Simulation summary

| Crystal | Space group | System | Theory | Remark | Result |
|---|---|---|---|---|---|
| VTiNbO6 | Cm | - | r²SCAN | doubtful: it includes the strain energy of another functional's geometry | formation enthalpy -2.96 eV atom⁻¹ |
| TiSi2C3 | I-4m2 | -0.5% biaxial strain in the (001) plane | PBEsol | - | min. optical phonon freq. at Γ (imag. as negative) 206.6 1/cm; direction-averaged lattice contribution to the thermal conductivity at room temperature 99.95 W m⁻¹ K⁻¹; lattice contribution to the thermal conductivity normal to the c axis at room temperature 125.2 W m⁻¹ K⁻¹; isotropic average of the lattice thermal conductivity tensor at room temperature in the absence of isotopic disorder 110.0 W m⁻¹ K⁻¹ |
| alpha-beryllium sulphate | - | +1% biaxial strain in the (001) plane | PBEsol | - | Voigt–Reuss–Hill shear modulus 32.41 GPa; aggregate Young's modulus Y (VRH) 72.01 GPa; elastic stiffness coefficient c11 80.21 GPa; elastic stiffness coefficient c12 -22.51 GPa; elastic stiffness coefficient c13 23.94 GPa |
| cadmium manganese oxide (Cd2MnO3) | P31m | - | r2SCAN+U | - | maximum atomic magnetic moment μ_max 4.03 Bohr magnetons; μ_0M_s 0.00 T; energy of the lowest non-ferromagnetic order relative to the ferromagnetic state -33 meV per magnetic atom |
| CaAl intermetallic | P2_1/m | - | r²SCAN | - | total magnetic moment per atom 0.00 Bohr magnetons per atom |
| titanium monophosphide | P6_3/mmc | - | r²SCAN | doubtful | average Fermi velocity 3.554 10⁵ m/s |
| wurtzite ZnS | P63mc | +1.5% biaxial strain in the (0001) plane | Stillinger-Weber (force field) | - | min. optical phonon freq. at Γ (imag. as negative) 87.26 1/cm |
| LiRhIn2 | Fm-3m | - | r²SCAN | - | mass density 8.35 g/cm³; formation energy ΔE_cp relative to the most competing phases -20 meV per atom; energy of cohesion 3.45 eV atom⁻¹; Fermi-level density of states 0.35 per eV per atom |
| ScCaSiH | P-6m2 | - | PET-MAD-S 1.6 (machine-learned potential) | - | min. optical phonon freq. at Γ (imag. as negative) 151.6 1/cm |
| NiRh2Ir intermetallic | I-4m2 | - | PBEsol | - | mass density 14.66 g/cm³; Fermi-level density of states 1.51 per eV per atom |
| cesium rubidium bromide (Cs3RbBr4) | Pm-3m | - | r2SCAN0 | doubtful: it includes the strain energy of another functional's geometry | energy of mixing ΔE_mix (reference states: RbBr and CsBr, both in space group Fm-3m) 8.810 meV per atom |
| cubic antiperovskite Mg3AsN | - | - | r²SCAN | - | volume per atom 14.9 Å³/atom |